Within r²SCAN+U, RbK2Cu2F7 (rubidium potassium copper fluoride) (I4/mmm, tetragonal) is found to have a dNN(Cu–F) of 1.89 Å, a dNN(K–F) of 2.61 Å and a dNN(Rb–F) of 2.87 Å.
Hf2Cu3Ag intermetallic (P4mm, tetragonal) was studied in r²SCAN, where its volume equals 16 Å^3/atom.
Within HSE, Sr6Bi2Ga12O27 (strontium bismuth gallium oxide) (R3, rhombohedral) is found to have a calculated energy band gap of 4.5 eV.
the AlGaAs2 (001)/PdSn interface was studied in r²SCAN, where its interface energy per unit area equals 0.92 J m-2.
ScCuGe (scandium copper germanide) (P63mc, hexagonal) was studied in r²SCAN, where its CIE L* equals 81, its CIELAB a* (+ red, − green) equals -1, its yellowness (b*) equals 9 and its C* (CIELAB color) equals 9.
Within r²SCAN, Cs2SnAs2O6 (P-3m1, trigonal) is found to have a square root of the c-axis mean-square displacement (MSD) of O at 298 K of 0.135 Å and an O RMS displacement ⊥ c at 298 K of 0.094 Å.
Within r²SCAN, Mn2Pd6Pt (C2/m) is found to have a D(EF) of 0.84 per eV per atom.
Within r²SCAN, SrMg5Zn2 (Immm) is found to have a n(Zn 3d) per atom summed over filled states of 10 and a centre of gravity of the occupied Zn 3d states with respect to the Fermi energy of -7.38 eV.
Within r²SCAN, Zn13In intermetallic (Fm-3c, cubic) is found to have a ħω_p (intraband, unscreened) of 3.91 eV, an energy of the lowest-lying plasmon of 11.82 eV, a −Re(ε)/Im(ε) at a wavelength of 633 nm of 0.69, a solar absorptance of an opaque sample of 24 %, a light transmittance τv of a 10 nm layer of 7 % and an avg. Im ε_inter for λ from 800 to 2500 nm of 80.
Ba2GeO2S2 (P21/m, monoclinic) was studied in r²SCAN, where its density-of-states mass of conduction electrons equals 0.69 m0, its electron effective density of states (Nc) at 300 K equals 1.4e+19 cm^-3, its energy separation to the next conduction band equals 0.53 eV, its hole mass equals 1.4 m0, its DOS effective mass m*_DOS (holes) equals 3.6 m0 and its 300 K effective density of valence-band states NV equals 1.7e+20 cm^-3.
Within r²SCAN, Ca2YAg9 intermetallic (R-3m, rhombohedral) is found to have a volume of 21 Å^3/atom.
Within r²SCAN+U, In2VO5 (indium vanadium oxide) (Pna21, orthorhombic) is found to have a second-order elastic constant C44 of 86.9 GPa, a second-order elastic constant C55 of 85.9 GPa and a second-order elastic constant C66 of 81.7 GPa.